Computed values

1. tetragonal SrPb₃Ti₄O₁₂ (I4mm), temperature: 300, bands: hse06, carriers: holes, doping: 19: AMSET (r²SCAN's bands fitted to HSE06's, with spin-orbit coupling) Seebeck coefficient with 10¹⁹ holes per cm³ at 300 K by AMSET 190 μV/K, peak power factor with holes at 300 K by AMSET 4.0 μW/(cm K²), peak figure of merit with holes at 300 K for an assumed lattice 0.10